Computed values

| crystal | space group | system | theory | remark | workfunction [eV] |
|---|---|---|---|---|---|
| cubic TbNi₄Au (110) | No. 216 | top layer TbNi₂Au, then 2 Ni | r2SCAN | - | 3.68 |
| GaCo<sub>2</sub>Fe<sub>8</sub>(5 1 -1) surface | C2/m | - | r2SCAN | - | 4.82 |
| orthorhombic NiGe | Pnma | (001) surface, no spin | r2SCAN | - | 4.55 |
| Lu3Cu4Si4 | Immm | (121) surface | r2SCAN | - | 4.14 |
| Ni<sub>4</sub>La<sub>3</sub>(14-50) surface | R-3 | spin-paired calculation | r2SCAN | - | 2.52 |
| TaBa<sub>2</sub>As<sub>3</sub> | - | (100)-oriented film, thickness ≈ 13 Å, indices referred to the ordered cell | HSEsol | doubtful: this k-mesh is coarse for a metal | 2.28 |
| PdHf<sub>2</sub>Si<sub>2</sub>(1 0 0) surface | Immm | 7.6 Å thick film | LDA | - | 3.99 |
| ZnFe<sub>2</sub>(10-11) surface | P-3m1 | - | r2SCAN+rVV10 | - | 4.01 |